Calculated properties

* Al3Na3K6Sb2As4 (space group Ibam, orthorhombic): r2SCAN+rVV10 net magnetic moment 0.00 μB per formula unit
* CrCoAs2S2 (space group P2_1, monoclinic): r²SCAN net magnetic moment 3.0 μB per formula unit
* FeZnCs2O4 (space group I-4, tetragonal): r2SCAN+U net magnetic moment 4.0 μB per formula unit
* D022 Pt3V: optB88-vdW (remark: in its own antiferromagnetic order) net magnetic moment 0.00 μB per formula unit
* VMg3S4 (space group Cmmm, orthorhombic): r²SCAN net magnetic moment 0.00 μB per formula unit
* Sn5Al3Ir8Ta8Li3 (space group Cm, monoclinic): r²SCAN net magnetic moment 0.00 μB per formula unit
* AuCuNa2O4 (space group P2/c, monoclinic): r2SCAN+rVV10 net magnetic moment 0.00 μB per formula unit
* NiErC2 (space group Amm2, orthorhombic): GGA-PBEsol (remark: other calculations of this phase find no net moment) net magnetic moment 2.62 μB per formula unit